DFT results

NH4AuBr3 in Pmc21 by r2SCAN+rVV10 → DOS at EF with SOC 0.06 per eV per atom
Sc6RhSn2 in P-62m by r²SCAN → DOS at EF with SOC 0.65 per eV per atom
Y4NiTe3 in Cmmm by r2SCAN+rVV10 → DOS at EF with SOC 0.47 per eV per atom
LaRh3Bi in Imma by r²SCAN → DOS at EF with SOC 0.46 per eV per atom
Hf6WZn5 in Cmmm by r²SCAN → DOS at EF with SOC 0.64 per eV per atom, cohesive energy with SOC 4.47 eV per atom
Ti2Ni2Sn in P4/mbm by r²SCAN → DOS at EF with SOC 0.55 per eV per atom
Mg8Sn2Bi in C2/m by r²SCAN → DOS at EF with SOC 0.29 per eV per atom
Ba2IrCuGa6 in R-3m by r²SCAN → DOS at EF with SOC 0.40 per eV per atom